Task: estimate the GGA-PBEsol result for Mo<sub>3</sub>Ag<sub>4</sub>Cu [P2/m].
Answer: 589 nm reflectivity 62.66 %, real part of the complex refractive index at 589 nm 3.272, optical constant k at λ = 589 nm 4.098, real part of the complex refractive index at 193 nm 1.306 and optical constant k at λ = 193 nm 2.001

Q: What does r2SCAN+rVV10 give for non-crystalline Ge<sub>0.38</sub>Sb<sub>0.19</sub>Se<sub>0.43</sub> (remark: a learned potential made the glass)?
A: The density d is 5.04 g/cm^3.

Q: What does r²SCAN give for Ce<sub>3</sub>B<sub>2</sub>N<sub>4</sub> [Immm]?
A: The orbital-resolved DOS at E<sub>F</sub> for Ce 5d (eV⁻¹ per Ce atom) is 0.17, the orbital-resolved DOS at E<sub>F</sub> for Ce 4f (eV⁻¹ per Ce atom) is 1.55, the orbital-resolved DOS at E<sub>F</sub> for B 2p (eV⁻¹ per B atom) is 0.14 and the orbital-resolved DOS at E<sub>F</sub> for N 2p (eV⁻¹ per N atom) is 0.038.

Task: estimate the r²SCAN result for Cu3Mo2O8(OH)2 [P-1].
Answer: net spin moment 0.00 μB per atom